Calculated properties

| Crystal | Space group | System | Theory | Sommerfeld constant [mJ/(mol K²)] |
|---|---|---|---|---|
| IrNiCu | I4mm | at 10 GPa | PBEsol+DMFT | 10.818 |